Computed values

SrNi₂P₄ (Fddd)
functional: r²SCAN
mean phonon frequency (Sr): 108 cm-1
mean phonon frequency (Ni): 192 cm-1
mean phonon frequency (P): 302 cm-1

Zn₂InSbO₆ (R3)
functional: r²SCAN
mean phonon frequency (Zn): 173 cm-1
mean phonon frequency (In): 175 cm-1
mean phonon frequency (Sb): 240 cm-1
mean phonon frequency (O): 446 cm-1

ZnSb2F12 (P-1)
functional: r²SCAN+rVV10
mean phonon frequency (Zn): 184 cm-1
mean phonon frequency (Sb): 245 cm-1
mean phonon frequency (F): 329 cm-1

LaFeGe₃ (I4mm)
functional: r²SCAN
mean phonon frequency (La): 105 cm-1
mean phonon frequency (Fe): 229 cm-1
mean phonon frequency (Ge): 145 cm-1

AgVO3 (R-3)
functional: r²SCAN
mean phonon frequency (Ag): 92 cm-1
mean phonon frequency (V): 338 cm-1
mean phonon frequency (O): 424 cm-1

c-Zr3N4 (I-43d)
functional: r²SCAN
mean phonon frequency (Zr): 212 cm-1
mean phonon frequency (N): 491 cm-1

SiTe (Cmc21)
functional: r²SCAN+rVV10
mean phonon frequency (Si): 318 cm-1
mean phonon frequency (Te): 98 cm-1

Y₃Co₂Ge₄ (C2/m)
functional: r²SCAN
mean phonon frequency (Y): 144 cm-1
mean phonon frequency (Co): 184 cm-1
mean phonon frequency (Ge): 162 cm-1

Rb₂PdP₂ (Cmcm)
functional: r²SCAN+rVV10
mean phonon frequency (Rb): 73 cm-1
mean phonon frequency (Pd): 123 cm-1
mean phonon frequency (P): 244 cm-1

platinum sesquisulfide (R-3m)
functional: r²SCAN+rVV10
mean phonon frequency (Pt): 143 cm-1
mean phonon frequency (S): 298 cm-1

orthorhombic palladium disulfide
functional: r²SCAN+rVV10
mean phonon frequency (Pd): 151 cm-1
mean phonon frequency (S): 292 cm-1

FeOsO₄ (I4₁md)
functional: r²SCAN+U
mean phonon frequency: 383 cm-1
Debye temperature of the mean phonon frequency: 734 K
zero point energy: 71.1 meV/atom
isochoric specific heat at 298 K: 0.358 J/(g K)

CuMnO₃ (P-1)
functional: r²SCAN+U
mean phonon frequency: 389 cm-1
Debye temperature of the mean phonon frequency: 746 K
widest phonon gap: 31 cm-1
zero point energy: 72.4 meV/atom
isochoric specific heat at 298 K: 0.552 J/(g K)

ZrVO₄ (C2/m)
functional: r²SCAN+U
mean phonon frequency (Zr): 232 cm-1
mean phonon frequency (V): 324 cm-1
mean phonon frequency (O): 432 cm-1

LiCaUF₈ (I-4)
functional: r²SCAN+U
mean phonon frequency (Li): 374 cm-1
mean phonon frequency (Ca): 220 cm-1
mean phonon frequency (U): 138 cm-1
mean phonon frequency (F): 280 cm-1

Sb8Se9S3 (P-1)
functional: r²SCAN+rVV10
mean phonon frequency (Sb): 101 cm-1
mean phonon frequency (Se): 129 cm-1
mean phonon frequency (S): 205 cm-1